Calculated properties

[DFT (r2SCAN)] NaIrGe in Pnma: magnetic moment per formula unit = 0.00 μB